Simulation summary

PBEsol+DMFT predicts that a RuCoNi2(11-20) slab in P-6m2 (3.8 Å thick layer) has a γel of 125.40 mJ/(mol K²).